DFT results

Ba2AuGeSi2 (Fmmm) was studied in r²SCAN, where its hull distance equals 0.0 meV atom⁻¹, its energy of cohesion equals 4.13 eV per atom, its DOS at the Fermi level equals 0.15 per eV per atom, its unenhanced Sommerfeld coefficient γ equals 2.10 mJ/(mol K²), its ρ equals 6.21 g/cm3 and its E_form (SOC) equals -0.692 eV per atom. Within r²SCAN, La4Co2Ni (I-42d) is found to have a hull distance of 134 meV atom⁻¹, an energy of cohesion of 4.26 eV per atom, a DOS at the Fermi level of 0.33 per eV per atom, an unenhanced Sommerfeld coefficient γ of 5.46 mJ/(mol K²) and a ρ of 7.21 g/cm3. Chevrel phase InMo6Se8 (R-3) was studied in r²SCAN, where its hull distance equals 32 meV atom⁻¹, its energy of cohesion equals 4.34 eV per atom, its DOS at the Fermi level equals 0.63 per eV per atom, its unenhanced Sommerfeld coefficient γ equals 22.2 mJ/(mol K²) and its ρ equals 6.74 g/cm3. CeBiOSe2 (P4/nmm) was studied in r²SCAN, where its hull distance equals 5 meV atom⁻¹, its energy of cohesion equals 4.72 eV per atom, its DOS at the Fermi level equals 0.71 per eV per atom, its unenhanced Sommerfeld coefficient γ equals 8.30 mJ/(mol K²), its ρ equals 7.12 g/cm3 and its E_form (SOC) equals -1.850 eV per atom. Within r²SCAN, Pt4Zn3In (I4/mmm) is found to have a hull distance of 37 meV atom⁻¹, an energy of cohesion of 4.29 eV per atom, a DOS at the Fermi level of 0.20 per eV per atom, an unenhanced Sommerfeld coefficient γ of 3.68 mJ/(mol K²), a ρ of 15.11 g/cm3 and an E_form (SOC) of -0.558 eV per atom. HfTi5Fe6 (Cmmm) was studied in r²SCAN, where its hull distance equals 33 meV atom⁻¹, its energy of cohesion equals 5.00 eV per atom, its DOS at the Fermi level equals 0.17 per eV per atom, its unenhanced Sommerfeld coefficient γ equals 4.8 mJ/(mol K²), its ρ equals 7.94 g/cm3 and its E_form (SOC) equals -0.193 eV per atom. Mg4InGa2 (P1) was studied in r²SCAN, where its hull distance equals 77 meV atom⁻¹, its energy of cohesion equals 2.21 eV per atom, its DOS at the Fermi level equals 0.32 per eV per atom, its unenhanced Sommerfeld coefficient γ equals 5.32 mJ/(mol K²) and its ρ equals 3.96 g/cm3. Within r²SCAN, Y2Rh4AlGe3 (P-4m2) is found to have a hull distance of 70 meV atom⁻¹, an energy of cohesion of 5.48 eV per atom, a DOS at the Fermi level of 0.74 per eV per atom, an unenhanced Sommerfeld coefficient γ of 17.5 mJ/(mol K²) and a ρ of 7.93 g/cm3. Within r²SCAN, Pt14AuIn (Amm2) is found to have a hull distance of 54 meV atom⁻¹, an energy of cohesion of 5.39 eV per atom, a DOS at the Fermi level of 1.38 per eV per atom, an unenhanced Sommerfeld coefficient γ of 52.0 mJ/(mol K²), a ρ of 20.15 g/cm3 and an E_form (SOC) of -0.053 eV per atom. Sc2MgPt4In (P4/mmm) was studied in r²SCAN, where its hull distance equals 13 meV atom⁻¹, its energy of cohesion equals 5.43 eV per atom, its DOS at the Fermi level equals 0.48 per eV per atom, its unenhanced Sommerfeld coefficient γ equals 9.12 mJ/(mol K²), its ρ equals 12.25 g/cm3 and its E_form (SOC) equals -1.033 eV per atom. Within r²SCAN, La5RhAg4 (P4/mmm) is found to have a hull distance of 41 meV atom⁻¹, an energy of cohesion of 4.00 eV per atom, a DOS at the Fermi level of 0.86 per eV per atom, an unenhanced Sommerfeld coefficient γ of 20.3 mJ/(mol K²) and a ρ of 7.65 g/cm3. Within r²SCAN, Y5BSe4 (I4/m) is found to have a hull distance of 15 meV atom⁻¹, an energy of cohesion of 5.47 eV per atom, a DOS at the Fermi level of 0.30 per eV per atom, an unenhanced Sommerfeld coefficient γ of 7.2 mJ/(mol K²) and a ρ of 5.50 g/cm3. Within r²SCAN, CaIr2In9 (P6/mmm) is found to have a hull distance of 46 meV atom⁻¹, an energy of cohesion of 3.45 eV per atom, a DOS at the Fermi level of 0.29 per eV per atom, an unenhanced Sommerfeld coefficient γ of 8.3 mJ/(mol K²), a ρ of 8.37 g/cm3 and an E_form (SOC) of -0.287 eV per atom. Within r²SCAN, Mg8Ni2Pd (C2/m) is found to have a hull distance of 66 meV atom⁻¹, an energy of cohesion of 2.62 eV per atom, a DOS at the Fermi level of 0.39 per eV per atom, an unenhanced Sommerfeld coefficient γ of 10.1 mJ/(mol K²) and a ρ of 3.61 g/cm3. Within r²SCAN, Ca3Rh6Ge5 (Pmmn) is found to have a hull distance of 33 meV atom⁻¹, an energy of cohesion of 4.96 eV per atom, a DOS at the Fermi level of 0.33 per eV per atom, an unenhanced Sommerfeld coefficient γ of 10.9 mJ/(mol K²) and a ρ of 7.28 g/cm3. Ni4IrZn5 (P4/mmm) was studied in r²SCAN, where its hull distance equals 14 meV atom⁻¹, its energy of cohesion equals 3.55 eV per atom, its DOS at the Fermi level equals 0.41 per eV per atom, its unenhanced Sommerfeld coefficient γ equals 9.6 mJ/(mol K²), its ρ equals 10.45 g/cm3 and its E_form (SOC) equals -0.239 eV per atom. Zr2Mn3Ge (P63/mmc) was studied in r²SCAN, where its hull distance equals 63 meV atom⁻¹, its energy of cohesion equals 4.54 eV per atom, its DOS at the Fermi level equals 0.55 per eV per atom, its unenhanced Sommerfeld coefficient γ equals 7.86 mJ/(mol K²) and its ρ equals 6.92 g/cm3. Zr3Ag (Imm2) was studied in r²SCAN, where its hull distance equals 89 meV atom⁻¹, its energy of cohesion equals 4.97 eV per atom, its DOS at the Fermi level equals 1.04 per eV per atom, its unenhanced Sommerfeld coefficient γ equals 9.80 mJ/(mol K²) and its ρ equals 7.32 g/cm3. ZrCoIrIn (F-43m) was studied in r²SCAN, where its hull distance equals 0.0 meV atom⁻¹, its energy of cohesion equals 5.54 eV per atom, its DOS at the Fermi level equals 0.31 per eV per atom, its unenhanced Sommerfeld coefficient γ equals 2.88 mJ/(mol K²), its ρ equals 11.45 g/cm3 and its E_form (SOC) equals -0.551 eV per atom. Ba3Zn4Al2 (C2/m) was studied in r²SCAN, where its hull distance equals 12 meV atom⁻¹, its energy of cohesion equals 2.38 eV per atom, its DOS at the Fermi level equals 0.60 per eV per atom, its unenhanced Sommerfeld coefficient γ equals 12.78 mJ/(mol K²) and its ρ equals 4.78 g/cm3. Within r²SCAN, Mg4ZnIn3 (P4/mmm) is found to have a hull distance of 29 meV atom⁻¹, an energy of cohesion of 2.05 eV per atom, a DOS at the Fermi level of 0.34 per eV per atom, an unenhanced Sommerfeld coefficient γ of 6.40 mJ/(mol K²) and a ρ of 4.92 g/cm3. Ni6Cu5Sn (Cmmm) was studied in r²SCAN, where its hull distance equals 66 meV atom⁻¹, its energy of cohesion equals 4.20 eV per atom, its DOS at the Fermi level equals 0.61 per eV per atom, its unenhanced Sommerfeld coefficient γ equals 17.2 mJ/(mol K²), its ρ equals 9.45 g/cm3 and its E_form (SOC) equals 0.021 eV per atom. Chevrel phase TbMo6Se8 was studied in r²SCAN, where its hull distance equals 10 meV atom⁻¹, its DOS at the Fermi level equals 0.51 per eV per atom, its unenhanced Sommerfeld coefficient γ equals 18.0 mJ/(mol K²) and its ρ equals 7.34 g/cm3. K3Ag2PdBr9 (P-3m1) was studied in r2SCAN+rVV10, where its hull distance equals 22 meV atom⁻¹, its energy of cohesion equals 2.82 eV per atom, its DOS at the Fermi level equals 0.21 per eV per atom, its unenhanced Sommerfeld coefficient γ equals 7.5 mJ/(mol K²) and its ρ equals 4.39 g/cm3.